Simulation summary

Task: estimate the DFT-PBE result for SrZn2N2 (space group P-3m1).
Answer: conventional cell volume 68.88 Å³ and number of formula units Z 1

Q: What does r2SCAN+rVV10 give for Rb4ZnTe5 (space group Ibam)?
A: The conventional cell volume is 1669 Å³, the number of formula units Z is 4 and the volume per atom is 41.73 Å³.

Q: What does DFT-HSE06 give for SrMgScPt2 (space group I-4m2)?
A: The conventional cell volume is 225.2 Å³ and the number of atoms in the cell is 10.

Q: What does MACE-MPA-0 (machine-learned potential) give for In3PSb2 (space group Imm2)?
A: The conventional cell volume (Z = 2) is 390.3 Å³.

Q: What does DFT-PBEsol give for Zr2Ti2CuAg (space group Pm)?
A: The conventional cell volume is 106.1 Å³ and the number of atoms in the cell is 6.

Task: estimate the MACE-MPA-0 (machine-learned potential) result for FeCuPd8Pt (space group Cm).
Answer: conventional cell volume (22 atoms) 327.4 Å³

Task: estimate the MACE-MPA-0 (machine-learned potential) result for Sn3SiGe2O12 (space group P2).
Answer: conventional cell volume (18 atoms) 295.4 Å³ and volume per atom 16.41 Å³

Task: estimate the SCAN+rVV10 result for MoRh2Al (space group P4/mmm).
Answer: conventional cell volume (Z = 1) 54.32 Å³ and volume per atom 13.58 Å³

Task: estimate the DFT (LDA) result for Ge3Si5 (space group Amm2).
Answer: conventional cell volume (16 atoms) 325.1 Å³ and volume per atom 20.32 Å³

Q: What does DFT-r2SCAN give for Au5Ge3F (space group P1)?
A: The conventional cell volume is 1365 Å³ and the number of formula units Z is 8.

Task: estimate the r2SCAN+rVV10 result for AlGe2Bi (space group I-42d).
Answer: conventional cell volume 441.0 Å³ and number of atoms in the cell 16

Q: What does MACE-MPA-0 (machine-learned potential) give for Pb2SnTiO6 (space group P4/mmm)?
A: The conventional cell volume is 132.4 Å³ and the number of atoms in the cell is 10.

Q: What does revTPSS give for GeSiO4 (space group Cmmm)?
A: The conventional cell volume is 105.4 Å³ and the number of atoms in the cell is 12.

Task: estimate the r2SCAN+rVV10 result for YSc5Se3S3 (space group Cm).
Answer: conventional cell volume 467.4 Å³ and number of atoms in the cell 24

Q: What does DFT-r2SCAN give for CrRu3 (space group Pm-3m) (remark: doubtful: the cells may be in different spin or electronic states, so their differences needn't come from the stated change)?
A: The conventional cell volume is 52.40 Å³ and the number of atoms in the cell is 4.

Q: What does BEEF-vdW give for BiFeO3 (space group R-3c)?
A: The conventional cell volume (hexagonal axes, 30 atoms) is 363.6 Å³.